Computed values

Crystal; Space group; System; Method; Remark; Result
MnFe2Sn; Fm-3m; -; HLE17; not the ground state; "density of states within about 0.2 eV of the Fermi level 1.398 states/eV per atom; mean Fermi velocity 2.078 10⁵ m/s; spin polarisation near the Fermi level -75.44 %; largest spin moment on one atom 3.360 μB"
tetragonal FeCu₄S₄; I-42m; P = 3 GPa; PBEsol; -; "density of states within about 0.2 eV of the Fermi level 0.344 states/eV per atom; spin polarisation near the Fermi level 79.69 %; largest spin moment on one atom 2.854 μB"
Ti3Co4Cu; R-3m; -; rMS-RPBEl; -; density of states within about 0.2 eV of the Fermi level 0.774 states/eV per atom
tetragonal CaPdAlSi₂; I-4m2; (100) biaxial strain, ε = +2.4%; r2SCAN+SOC; -; "density of states within about 0.2 eV of the Fermi level 0.206 states/eV per atom; energy relative to the unstrained cell 12.57 meV/atom; mean in-plane stress, positive in tension 4.620 GPa"